Simulation summary

AlLu3O9SiSr (No. 14)
functional: r2SCAN meta-GGA
energy of formation: -3.54 eV/atom

SrPdBi3 (Pmn21)
functional: r²SCAN+rVV10
energy of formation: -0.48 eV/atom

PSi (No. 147), nonmagnetic calculation
functional: r²SCAN+rVV10
energy of formation: -0.11 eV/atom
experimental value: PSi (Cmc21): formation enthalpy = -62 kJ/mol (298 K, relative to white phosphorus)

ε-Cu3Sn (Cmcm)
functional: revPBE
energy of formation: 0.02 eV/atom
experimental value: Cu3Sn (phase not stated): formation enthalpy = -8 kcal/mol (298 K)

C6F2LiTa6 (No. 115)
functional: r2SCAN meta-GGA
energy of formation: -1.20 eV/atom

CoHf2Ni (No. 11)
functional: MACE-MPA-0 (machine-learned potential)
energy of formation: -0.48 eV/atom

Ag2Cl8LiU (No. 10)
functional: r²SCAN+rVV10
energy of formation: -1.54 eV/atom

AsBr2ClSr3 (No. 123)
functional: HSE06 hybrid DFT
energy of formation: -2.09 eV/atom

AuI2O2Rb7 (No. 44)
functional: r²SCAN+rVV10
energy of formation: -1.10 eV/atom

GaPt2Sr2 (No. 71)
functional: r2SCAN meta-GGA
energy of formation: -0.91 eV/atom

BO4ScSr (No. 62)
functional: r2SCAN meta-GGA
energy of formation: -3.31 eV/atom

TiMoCAs (P-6m2)
functional: rVV10
energy of formation: -0.50 eV/atom

AlCo2 (No. 164)
functional: r2SCAN meta-GGA
energy of formation: -0.32 eV/atom

Al2CuLiTe4 (No. 82)
functional: r²SCAN+rVV10
energy of formation: -0.60 eV/atom

CeInPd (No. 189)
functional: r2SCAN meta-GGA
energy of formation: -0.83 eV/atom

N2Sc8Si3Sn (No. 38)
functional: PET-OMat-S (machine-learned potential)
energy of formation: -1.01 eV/atom

MgSc2O4 (P-1)
functional: r²SCAN+U
energy of formation: -3.64 eV/atom

antiperovskite CInSc3 (No. 221)
functional: r2SCAN meta-GGA
energy of formation: -0.81 eV/atom

MgSc2S4 (Fd-3m)
functional: r2SCAN meta-GGA
energy of formation: -2.06 eV/atom

Ce2ErK3S6 (No. 12)
functional: r²SCAN+rVV10
energy of formation: -2.16 eV/atom

BaLaN3Sn2 (No. 166)
functional: r2SCAN meta-GGA
energy of formation: -0.46 eV/atom

PbCm2Si2S8 (No. 9)
functional: r2SCAN meta-GGA
energy of formation: -1.37 eV/atom

Ag2Mn3Rh (No. 38)
functional: HSE06 hybrid DFT
remark: not the ground state
energy of formation: -0.11 eV/atom

AsCNaO7Sn (No. 4)
functional: r2SCAN meta-GGA
energy of formation: -1.59 eV/atom